Simulation summary

Within DFT-r2SCAN, MnCo2Pt8 [C2/m] is found to have a magnetisation of 0.77 T and a spin polarisation at Fermi level of -13 %.
The (001) surface of Rb2PdH2 [I4/mmm] (slab thickness = 6.3 Å) was studied in evGW0@PBEsol (remark: doubtful), where its theoretical band gap equals 2.47 eV.
RhAuAl2 [P4/mmm] was studied in DFT-r2SCAN, where its permittivity at 633 nm (ε1) equals -3.8 and its permittivity at 633 nm (ε2) equals 9.0.
Within DFT-PBEsol, ordered Hg0.375Zn0.625S0.75Te0.25 [P3m1] (+0.5% uniaxial strain parallel to [0001]) is found to have an energy relative to the unstrained cell of 0.165 meV/atom and a uniaxial stress, positive in tension of 0.449 GPa.